First-principles data

titanium vanadium antimonide (Ti3V3Sb2) (Pmm2)
functional: DFT (r2SCAN)
energy above hull: 44 meV/atom
cohesive energy: 4.48 eV/atom
states at Fermi level: 1.05 per eV per atom
unenhanced Sommerfeld coefficient: 19.76 mJ/(mol K²)
density: 6.78 g/cm³
formation energy with spin-orbit coupling: -0.333 eV/atom

magnesium rhodium germanide (Mg8RhGe2) (C2/m)
functional: DFT (r2SCAN)
energy above hull: 84 meV/atom
cohesive energy: 2.69 eV/atom
states at Fermi level: 0.21 per eV per atom
unenhanced Sommerfeld coefficient: 5.5 mJ/(mol K²)
density: 3.45 g/cm³

intermetallic La2MgRh3Ga4 (P-4m2)
functional: DFT (r2SCAN)
energy above hull: 83 meV/atom
cohesive energy: 4.45 eV/atom
states at Fermi level: 0.72 per eV per atom
unenhanced Sommerfeld coefficient: 17.0 mJ/(mol K²)
density: 7.55 g/cm³

intermetallic MgBi2 (C2/m)
functional: r2SCAN+rVV10
energy above hull: 110 meV/atom
cohesive energy: 2.37 eV/atom
states at Fermi level: 0.39 per eV per atom
unenhanced Sommerfeld coefficient: 2.76 mJ/(mol K²)
density: 8.44 g/cm³
formation energy with spin-orbit coupling: -0.047 eV/atom

intermetallic Li5Pd6Sn (Cmmm)
functional: DFT (r2SCAN)
energy above hull: 0.0 meV/atom
cohesive energy: 3.48 eV/atom
states at Fermi level: 0.22 per eV per atom
unenhanced Sommerfeld coefficient: 6.2 mJ/(mol K²)
density: 7.92 g/cm³
formation energy with spin-orbit coupling: -0.498 eV/atom

intermetallic TaNi3Zn2 (P4/mmm)
functional: DFT (r2SCAN)
energy above hull: 42 meV/atom
cohesive energy: 4.38 eV/atom
states at Fermi level: 0.51 per eV per atom
unenhanced Sommerfeld coefficient: 7.26 mJ/(mol K²)
density: 10.9 g/cm³
formation energy with spin-orbit coupling: -0.234 eV/atom

intermetallic NbRh2Pd (P4/mmm)
functional: DFT (r2SCAN)
energy above hull: 46 meV/atom
cohesive energy: 5.84 eV/atom
states at Fermi level: 0.83 per eV per atom
unenhanced Sommerfeld coefficient: 7.84 mJ/(mol K²)
density: 11.44 g/cm³

cerium europium vanadium oxide (CeEuV2O8) (I-4m2)
functional: DFT (r2SCAN)
energy above hull: 0.0 meV/atom
cohesive energy: 6.35 eV/atom
states at Fermi level: 0.89 per eV per atom
unenhanced Sommerfeld coefficient: 25.1 mJ/(mol K²)
density: 5.04 g/cm³

intermetallic SrAg4Al4 (I4/m)
functional: DFT (r2SCAN)
energy above hull: 34 meV/atom
cohesive energy: 3.26 eV/atom
states at Fermi level: 0.18 per eV per atom
unenhanced Sommerfeld coefficient: 3.78 mJ/(mol K²)
density: 5.52 g/cm³

TiRhPdIn (I-4m2)
functional: DFT (r2SCAN)
energy above hull: 23 meV/atom
cohesive energy: 4.83 eV/atom
states at Fermi level: 0.25 per eV per atom
unenhanced Sommerfeld coefficient: 2.36 mJ/(mol K²)
density: 9.76 g/cm³

CdEuSrO2Cl2 (Cm)
functional: DFT (r2SCAN)
energy above hull: 133 meV/atom
cohesive energy: 4.32 eV/atom
states at Fermi level: 0.15 per eV per atom
unenhanced Sommerfeld coefficient: 2.52 mJ/(mol K²)
density: 5.04 g/cm³

SrAu5Al3 (Cmcm)
functional: DFT (r2SCAN)
energy above hull: 47 meV/atom
cohesive energy: 3.83 eV/atom
states at Fermi level: 0.34 per eV per atom
unenhanced Sommerfeld coefficient: 7.20 mJ/(mol K²)
density: 10.52 g/cm³
formation energy with spin-orbit coupling: -0.554 eV/atom